At the r²SCAN level, ordered Cd0.5Zn0.5S (R3m, rhombohedral) (uniaxial [0001] strain of -2.4%) shows an elastic strain energy of 3.961 meV per atom and a uniaxial tensile stress (negative in compression) of -2.267 GPa.
According to MACE-MPA-0 (machine-learned potential), KLaSn2O6 (P4/mmm, tetragonal) (uniaxial [100] strain of +1.2%) has an elastic strain energy of 1.376 meV per atom and a uniaxial tensile stress (negative in compression) of 2.624 GPa.
According to r²SCAN, In3VO7 (R3m) (+2% biaxial strain in the (0001) plane, other dimensions held) has an elastic strain energy of 6.503 meV per atom and a mean in-plane stress σ∥ (positive = tensile) of 3.841 GPa.
At the vdW-DF3-opt1 level, vacancy-ordered double perovskite cesium hexachloroplatinate(IV) (Fm-3m, cubic) (uniaxial [110] strain of +1.6%) shows an elastic strain energy of 0.405 meV per atom and a uniaxial tensile stress (negative in compression) of 0.339 GPa.
At the EAM (force field) level, ZrPd2Cu (I4/mmm, tetragonal) ((110) plane strained biaxially by -4.5%) (remark: doubtful: it relaxed to a cell whose proportions differ from the given one's by over 8%) shows an elastic strain energy of 50.88 meV per atom and a mean in-plane stress σ∥ (positive = tensile) of -11.02 GPa.
At the GGA-PBEsol level, ordered PbS0.25Te0.75 (P4/mmm, tetragonal) (uniaxial [001] strain of +2%) shows an elastic strain energy of 4.648 meV per atom and a uniaxial tensile stress (negative in compression) of 2.272 GPa.
According to r²SCAN, K6AsBi (P-6m2, hexagonal) ((10-10) in-plane biaxial strain of +1%, no out-of-plane cell relaxation) has an elastic strain energy of 0.679 meV per atom and a mean in-plane stress σ∥ (positive = tensile) of 0.294 GPa.
At the PET-MAD-S 1.6 (machine-learned potential) level, TiGeO4 (Cmmm) (+0.75% uniaxial strain along [001]) shows an elastic strain energy of 0.669 meV per atom and a uniaxial tensile stress (negative in compression) of 2.933 GPa.
At the r²SCAN level, GeO2 (germanium(IV) oxide) (Pna21, orthorhombic) (uniaxial [100] strain of +1%) shows an elastic strain energy of 0.199 meV per atom and a uniaxial tensile stress (negative in compression) of 0.419 GPa.
According to GGA-PBEsol, In5Al3P4Sb4 (R3m) (+1.6% biaxial strain in the (0001) plane, other dimensions held) has an elastic strain energy of 5.758 meV per atom and a mean in-plane stress σ∥ (positive = tensile) of 2.003 GPa.
According to GGA-PBEsol, ZrAuAl (F-43m, cubic) ((001) plane strained biaxially by +2%) has an elastic strain energy of 9.392 meV per atom and a mean in-plane stress σ∥ (positive = tensile) of 3.668 GPa.
According to MACE-MPA-0 (machine-learned potential), Li2Ba2BiSb (Imma, orthorhombic) ((001) in-plane biaxial strain of +2%, no out-of-plane cell relaxation) has an elastic strain energy of 5.455 meV per atom and a mean in-plane stress σ∥ (positive = tensile) of 1.300 GPa.
According to DFT-LDA, B2NP (P-4m2, tetragonal) ((110) plane strained biaxially by -1.2%) has an elastic strain energy of 4.369 meV per atom and a mean in-plane stress σ∥ (positive = tensile) of -7.114 GPa.
At the r²SCAN level, MgZn2S3 (I-4m2, tetragonal) ([001]–[110] shear strain: +2.25%) shows an elastic strain energy of 1.311 meV per atom and a τ_shear of 0.908 GPa.
At the TPSS level, Sr2AsBr (R-3m, rhombohedral) ((0001) plane strained biaxially by +3.6%) shows an elastic strain energy of 16.02 meV per atom and a mean in-plane stress σ∥ (positive = tensile) of 2.030 GPa.
At the r²SCAN level, Ag2In2GaSn3 (C222, orthorhombic) ((100) plane strained biaxially by +1%) (remark: doubtful: the k-mesh, or the interpolation on it, may be too coarse) shows an elastic strain energy of 0.678 meV per atom and a mean in-plane stress σ∥ (positive = tensile) of 0.482 GPa.
At the PET-OMat-S (machine-learned potential) level, Mn4Pt2CuAg (C222) (+3% biaxial strain in the (001) plane, other dimensions held) shows an elastic strain energy of 22.72 meV per atom and a mean in-plane stress σ∥ (positive = tensile) of 7.506 GPa.
According to r²SCAN, BaGa (R-3m) (+3% uniaxial strain along [11-20]) has an elastic strain energy of 5.468 meV per atom and a uniaxial tensile stress (negative in compression) of 1.508 GPa.
At the PET-OMAD-S (machine-learned potential) level, Y2NBi (P4/nmm, tetragonal) ((110) plane strained biaxially by +2%) shows an elastic strain energy of 9.489 meV per atom and a mean in-plane stress σ∥ (positive = tensile) of 3.190 GPa.
At the rev-vdW-DF2 level, Mo2O2ICl7 (P1) (+1.5% biaxial strain in the (100) plane) shows an elastic strain energy of 0.999 meV per atom and a mean in-plane stress σ∥ (positive = tensile) of 0.587 GPa.
According to MACE-MPA-0 (machine-learned potential), MnRh2Ga (Fm-3m, cubic) (uniaxial [001] strain of +0.75%) has an elastic strain energy of 0.324 meV per atom and a uniaxial tensile stress (negative in compression) of 0.974 GPa.
At the r²SCAN level, BaSrO4 (Cmmm) (-0.5% biaxial strain in the (100) plane) shows an elastic strain energy of 0.441 meV per atom and a mean in-plane stress σ∥ (positive = tensile) of -0.899 GPa.
According to r²SCAN, SiSn (P63mc) (-2% biaxial strain in the (0001) plane) has an elastic strain energy of 10.74 meV per atom and a mean in-plane stress σ∥ (positive = tensile) of -3.263 GPa.
At the WC level, Ga2S2Te (I41md, tetragonal) (under uniaxial strain of +3% in the [100] direction, other dimensions fixed) shows an elastic strain energy of 3.538 meV per atom and a uniaxial tensile stress (negative in compression) of 1.628 GPa.
At the TPSS level, SnSi7 (P-4m2) (-1% biaxial strain in the (001) plane) shows an elastic strain energy of 2.164 meV per atom and a mean in-plane stress σ∥ (positive = tensile) of -1.558 GPa.
At the GGA-PBEsol level, BaWF6 (Fm-3m, cubic) (uniaxial [001] strain of +1%) shows an elastic strain energy of 0.824 meV per atom and a uniaxial tensile stress (negative in compression) of 1.016 GPa.
At the SevenNet-0 (machine-learned potential) level, ordered GaP0.5As0.5 (P3m1, trigonal) ((0001) plane strained biaxially by -1%) shows an elastic strain energy of 1.679 meV per atom and a mean in-plane stress σ∥ (positive = tensile) of -1.221 GPa.
At the PET-MAD-S 1.6 (machine-learned potential) level, ZrTiIr (Imma, orthorhombic) ((001) plane strained biaxially by +0.5%) shows an elastic strain energy of 0.490 meV per atom and a mean in-plane stress σ∥ (positive = tensile) of 0.898 GPa.
According to r²SCAN, Cr2Ir (Cmcm) (+1.5% biaxial strain in the (001) plane) has an elastic strain energy of 6.715 meV per atom and a mean in-plane stress σ∥ (positive = tensile) of 5.560 GPa.
At the DFT-LDA level, BiSbV2O8 (P2) (+1.5% biaxial strain in the (100) plane) shows an elastic strain energy of 2.053 meV per atom and a mean in-plane stress σ∥ (positive = tensile) of 1.528 GPa.
At the PET-MAD-S 1.6 (machine-learned potential) level, CuPt4 (I4/m, tetragonal) ((001) plane strained biaxially by +1.6%) shows an elastic strain energy of 3.839 meV per atom and a mean in-plane stress σ∥ (positive = tensile) of 2.467 GPa.
At the SevenNet-0 (machine-learned potential) level, CuMnO2 (P-1, triclinic) ((001) plane strained biaxially by +2%) shows an elastic strain energy of 4.080 meV per atom and a mean in-plane stress σ∥ (positive = tensile) of 2.587 GPa.